Within r2SCAN+rVV10, CuMnSn2Te5 (Cmc21) is found to have an EFG Vzz (Cu) of -0.72 ×10²¹ V/m², a ηQ(Cu) of 0.36, an absolute value of the nuclear quadrupole coupling constant of copper of 3.83 MHz, a highest zero-field quadrupole resonance frequency of the Cu nuclei of 1.95 MHz, an EFG Vzz (Mn) of 1.58 ×10²¹ V/m² and a ηQ(Mn) of 0.16.